{"formula": "ScMg2Ag2", "sg": "Cmmm, orthorhombic", "xc": "r²SCAN", "⟨q_Bader⟩(Sc) [e]": 1.54, "⟨q_Bader⟩(Mg) [e]": 1.00, "⟨q_Bader⟩(Ag) [e]": -1.77}
{"formula": "TiSi", "sg": "Pm-3m, cubic", "xc": "r2SCAN+SOC", "density of states N(E) averaged over approximately EF ± 0.2 eV [states/eV per atom]": 1.414}
{"formula": "KZnSb", "sg": "P4/nmm, tetragonal", "xc": "GGA-PBEsol", "remark": "without LO-TO splitting", "highest Γ-point phonon frequency [cm-1]": 176}
{"formula": "BaAl3", "sg": "Pmma, orthorhombic", "xc": "r²SCAN", "orbital-resolved DOS at EF for Ba 5d (eV⁻¹ per Ba atom)": 0.34, "orbital-resolved DOS at EF for Al 3p (eV⁻¹ per Al atom)": 0.20}
{"formula": "Li2TeO4", "sg": "P4122, tetragonal", "xc": "r²SCAN", "dominant Raman mode frequency [cm-1]": 787, "percentage contribution of the strongest mode to the total integrated Raman intensity": 34, "absolute Raman efficiency of the dominant peak [×10⁻⁹ per cm per sr]": 220, "Raman efficiency summed over all modes [×10⁻⁹ per cm per sr]": 640, "isotropic average of the electronic dielectric tensor": 3.16}
{"formula": "NbV7B8", "sg": "C2, monoclinic", "case": "+3% biaxial strain parallel to (001)", "xc": "GGA-PBEsol", "density of states N(E) averaged over approximately EF ± 0.4 eV [states/eV per atom]": 0.385, "strain energy [meV/atom]": 34.41, "direction-averaged in-plane stress σip (positive for tension) [GPa]": 18.65}
{"formula": "MnGaB", "sg": "Cmmm, orthorhombic", "xc": "r²SCAN", "bulk modulus B [GPa]": 124}
{"formula": "Ca2PbBr6", "sg": "C2/m, monoclinic", "xc": "G0W0+BSE", "binding energy of the first direct exciton [eV]": 0.651, "photon energy of the first optically allowed exciton resonance [eV]": 4.372, "real part of the complex refractive index at 589 nm with excitonic effects": 2.063}
{"formula": "Mg8ZnN6", "sg": "P63/mcm, hexagonal", "case": "(11-20)-oriented surface, top layer Mg6N3, then Mg4Zn2N6, from the bulk band edges", "xc": "r²SCAN", "surface IP [eV]": 4.03}
{"formula": "film of TiIr3 (110) on cubic LaAlO3 (110)", "xc": "r2SCAN+rVV10", "closest atomic contact across the interface [Å]": 1.87, "interfacial dipole [eV]": 0.40}
{"formula": "PtAl2 on InGaP2(110)", "xc": "r2SCAN with HSE06 band edges", "remark": "this method failed its lab check", "n-type SBH [eV]": 0.79, "p-type SBH [eV]": 0.95}
{"formula": "BaSi2-type SrGe2", "xc": "r²SCAN", "elastic stiffness constant C44 [GPa]": 23.6, "elastic stiffness constant C55 [GPa]": 27.7, "elastic stiffness constant C66 [GPa]": 25.9}
{"formula": "Zr3RhIr2Zn3", "sg": "P-62m, hexagonal", "xc": "r²SCAN", "Vzz at the Zn nucleus [×10²¹ V/m²]": 3.86, "electric field gradient asymmetry η at the zinc nucleus": 0.23, "Zn quadrupolar coupling magnitude [MHz]": 11.4, "highest-frequency Zn NQR line [MHz]": 3.38}
{"formula": "LaGaTeSe", "sg": "Pm, monoclinic", "xc": "GGA-PBEsol", "calculated Eg (direct) [eV]": 0.730}
{"formula": "Mg6CuAu5", "sg": "Cmmm, orthorhombic", "xc": "r²SCAN", "ħω_p (intraband, unscreened) [eV]": 8.00, "minimum unscreened plasma energy over polarizations [eV]": 7.73, "lowest plasmon frequency [eV]": 7.84, "plasmonic figure of merit −ε′/ε″ at 633 nm": 2.0, "total solar absorptance of an opaque surface [%]": 15, "T_vis of a 10 nm film [%]": 23}
{"formula": "YSb3S6", "sg": "P21/m, monoclinic", "case": "negative charge carriers (e⁻)", "xc": "r2SCAN with spin–orbit coupling", "remark": "The undoped crystal's own electrons and holes change the coefficient by 10 μV/K or more up to 10¹⁸ per cm³ at 900 K, and the second set's often at heavier doping and lower temperature too. Those values hang on the gap, and on giving electrons and holes the same relaxation time. r2SCAN usually makes a gap too narrow. HSE06 gives these bands a gap of 1.49 eV", "peak thermoelectric power factor per relaxation time at 300 K [×10¹⁰ W/(m K² s)]": 5.5, "peak thermoelectric power factor per relaxation time at 600 K [×10¹⁰ W/(m K² s)]": 10, "peak thermoelectric power factor per relaxation time at 900 K [×10¹⁰ W/(m K² s)]": 14}